Computed values

1. intermetallic Pd₉Sn₂Bi [P4/mmm, tetragonal], cadmium replacing tin (Cd_Sn), doped with 12.5% cadmium: GGA-PBEsol density of electronic states g(E) within roughly 0.4 eV on either side of the Fermi level 0.315 states/eV per atom